Computed values

At the PBEsol level, BeTi (Pm-3m) shows a conventional cell volume of 24.51 Å³, a number of atoms in the cell of 2 and a volume per atom of 12.26 Å³.

According to r2SCAN+rVV10, TaBS (P63/mmc, no. 194) has a volume of the unit cell of 167.2 Å³ and a number of atoms in the cell of 12.

According to r²SCAN, CsPN2 (Cmce, no. 64) has a volume of the unit cell of 582.4 Å³ and a number of formula units Z of 8.

According to PBEsol, Ba2CuAu4Sb3 (P-4m2) has a unit cell volume of 243.9 Å³, a number of formula units Z of 1 and a volume per atom of 24.39 Å³.

According to r²SCAN, KBaAmWO6 (F-43m, no. 216) has a unit cell volume of 607.6 Å³, a number of formula units Z of 4 and a volume per atom of 15.19 Å³.

At the revPBE level, LiAuCl2 (Amm2, no. 38) shows a cell volume (8 atoms) of 186.3 Å³.

According to PBE, Cs2TaNbS6 (Fm-3m, no. 225) has a cell volume (40 atoms) of 962.5 Å³.

According to PBE+D3(BJ), ZrPtS2Se2 (P2/m, no. 10) has a volume of the unit cell of 127.7 Å³, a number of atoms in the cell of 6 and a volume per atom of 21.29 Å³.

According to r2SCAN+rVV10, Cs2TiI5Br (I4mm, no. 107) has a volume of the conventional unit cell of 723.2 Å³ and a number of atoms in the cell of 18.

At the r²SCAN level, K3AlO3 (C2/m, no. 12) shows a unit-cell volume (Z = 4) of 480.5 Å³.

According to PET-OMat-S+D3(BJ) (machine-learned potential), SeBr3 (Cm, no. 8) has a cell volume of 502.1 Å³ and a number of atoms in the cell of 16.

At the PBEsol level, Si5Ge3Sn2 (Cm, no. 8) shows a cell volume V of 466.7 Å³ and a number of formula units Z of 2.

At the r²SCAN level, SrInGaO4 (Imma, no. 74) shows a cell volume V of 388.3 Å³ and a number of atoms in the cell of 28.

According to r2SCAN+rVV10, TiAuP (Pm, no. 6) has a unit-cell volume (78 atoms) of 1265 Å³ and a volume per atom of 16.22 Å³.

According to HSE06+D3, β-GaO(OH) has a unit cell volume (Z = 2) of 61.84 Å³ and a volume per atom of 7.730 Å³.

At the LDA level, wurtzite GaP (P63mc) shows a cell volume V (4 atoms) of 80.26 Å³ and a volume per atom of 20.06 Å³.

At the revPBE level, FeCoNi2 (Pmma, no. 51) shows a volume of the unit cell of 91.04 Å³ and a number of formula units Z of 2.

At the rSCAN level, VGe2 (I4/mmm) shows a volume of the conventional unit cell (Z = 2) of 86.57 Å³.

According to MS2, KGaSnSe4 (I222, no. 23) has a unit-cell volume (14 atoms) of 444.9 Å³.

At the r²SCAN level, Ba2AgO4 (Fmmm, no. 69) shows a cell volume of 452.1 Å³, a number of formula units Z of 4 and a volume per atom of 16.15 Å³.

At the HSE06 level, Au8Zn2Mg (C2/m, no. 12) shows a volume of the unit cell (Z = 2) of 372.7 Å³.

According to MS-B86bl, Sr2PdCuN (P4/mmm, no. 123) has a unit-cell volume (Z = 1) of 107.2 Å³.

At the PET-OMat-S+D3(BJ) (machine-learned potential) level, MgPbZn2Se2S2 (Cm, no. 8) shows a unit cell volume of 363.6 Å³, a number of formula units Z of 2 and a volume per atom of 22.72 Å³.

According to r²SCAN, Ba6PdAu2 (P21/c, no. 14) has a unit cell volume (18 atoms) of 801.7 Å³ and a volume per atom of 44.54 Å³.